Computed values

LiTaSiO5 [P21/c] was studied in DFT-r2SCAN, where its pressure derivative of the band gap equals 14.9 meV/GPa, its calculated derivative of the band gap with respect to ln V equals -1.97 eV, its calculated derivative of the smallest direct gap with respect to ln V equals -1.97 eV and its bulk modulus equals 132 GPa. BaAu2SnS4 [I222] was studied in r2SCAN+rVV10, where its pressure derivative of the band gap equals -134 meV/GPa, its calculated derivative of the band gap with respect to ln V equals 4.57 eV, its calculated derivative of the smallest direct gap with respect to ln V equals 4.53 eV and its bulk modulus equals 34.1 GPa. BaCuPdF6 [C2] was studied in DFT-r2SCAN, where its pressure derivative of the band gap equals -19.7 meV/GPa, its calculated derivative of the band gap with respect to ln V equals 1.13 eV, its calculated derivative of the smallest direct gap with respect to ln V equals 1.13 eV, its volume dependence of the magnetic moment, ∂ln m/∂ln V equals 0.01 and its bulk modulus equals 57.3 GPa. Within r2SCAN+U, Na2Co(SO4)2·4H2O [P2_1/c] is found to have a pressure derivative of the band gap of -8.4 meV/GPa, a calculated derivative of the band gap with respect to ln V of 0.32 eV, a calculated derivative of the smallest direct gap with respect to ln V of 0.30 eV, a volume dependence of the magnetic moment, ∂ln m/∂ln V of 0.00 and a bulk modulus of 38.5 GPa. Within r2SCAN+U, CaCu3Fe2Sb2O12 [Pn-3] is found to have a pressure derivative of the band gap of 5.6 meV/GPa, a calculated derivative of the band gap with respect to ln V of -1.13 eV, a calculated derivative of the smallest direct gap with respect to ln V of -1.99 eV, a volume dependence of the magnetic moment, ∂ln m/∂ln V of 0.05 and a bulk modulus of 203 GPa. Mg2Ga3CrS8 [R-3m] was studied in DFT-r2SCAN, where its pressure derivative of the band gap equals -5.3 meV/GPa, its calculated derivative of the band gap with respect to ln V equals 0.45 eV, its calculated derivative of the smallest direct gap with respect to ln V equals 0.55 eV, its volume dependence of the magnetic moment, ∂ln m/∂ln V equals 0.32 and its bulk modulus equals 83.6 GPa.